Calculated properties

Q: What does MS-PBEl give for a neutral Hf-on-Sb antisite (next to 3 Hf and 3 Zr) in HfZr3Sb2P2 in P3m1 (32-atom cell, from the pure elements) (remark: doubtful: it includes the strain energy of another functional's geometry)?
A: The formation enthalpy is 4.6 eV.

Task: estimate the DFT-PBEsol result for AsB2P in I-42d, #122 (under uniaxial strain of -3% in the [110] direction) (remark: without LO-TO splitting).
Answer: top zone-centre optical mode 811 cm⁻¹

Q: What does DFT (r2SCAN) give for Ge2Ir2La4Sn3 in C2/m, #12?
A: The Sn 5s PDOS per atom integrated over occupied states is 1.4, the mean energy of the filled tin 5s states measured from the Fermi level is -7.43 eV, the Sn 5p PDOS per atom integrated over occupied states is 2.7, the mean energy of the filled tin 5p states measured from the Fermi level is -2.19 eV, the Ge 4s PDOS per atom integrated over occupied states is 1.4 and the mean energy of the filled germanium 4s states measured from the Fermi level is -8.68 eV.

Task: estimate the r²SCAN+rVV10 result for SnO(001) covered by BaB2Se6(001).
Answer: work of separation W_sep 0.217 J/m², minimum interfacial distance 3.81 Å and interface dipole 0.0443 eV

Q: What does r²SCAN+rVV10 give for BP(110) covered by BaPd(010) (remark: this method failed a lab check: work of separation)?
A: The work of separation W_sep is 1.20 J/m².

Task: estimate the DFT (r2SCAN) result for Li5Zn2GaN4 in I-4.
Answer: density 4.30 g/cm3, decomposition energy (negative if stable) 16 meV/atom and E_coh per atom 3.25 eV per atom

Q: What does DFT (r2SCAN) give for Sr2Pt4GeSb3 in P-4m2?
A: The real part of the relative permittivity at 633 nm is -3.6 and the ε″(633 nm) is 12.

Q: What does DFT (r2SCAN) give for LiCd2GaS4 in I-42m?
A: The pressure coefficient of the band gap dE_g/dP is 54.3 meV/GPa, the theoretical band gap volume deformation potential is -2.83 eV, the theoretical aV (lowest direct gap) is -2.83 eV and the bulk modulus is 52.2 GPa.

Q: What does DFT (r2SCAN) give for NbScZn4 in F-43m, #216?
A: The mean Bader atomic volume of scandium is 11.6 Å³, the mean Bader atomic volume of niobium is 19.6 Å³ and the mean Bader atomic volume of zinc is 15.9 Å³.

Task: estimate the DFT (r2SCAN) result for CuNZr2 in Cmcm, #63.
Answer: G 75.8 GPa, Young's modulus 197 GPa, Poisson's ratio σ 0.30, density 7.22 g/cm3, bulk modulus 165 GPa and Ranganathan–Ostoja-Starzewski anisotropy index 1.0

Task: estimate the DFT (r2SCAN) result for Ca2KN4Re in Pmn2_1, #31.
Answer: electron effective mass along [010] 1.9 m_0, electron effective mass along the c axis 2.2 m_0 and electron effective mass along [100] 12 m_0

Task: estimate the a dielectric-dependent hybrid + SOC result for the Sr0.5Pb0.5SnO3/PbHf0.25Ti0.75O3 heterojunction grown on PbHf0.25Ti0.75O3(001) (remark: this method failed a lab check: barrier for electrons).
Answer: ΔEc (second layer relative to the first layer) -0.515 eV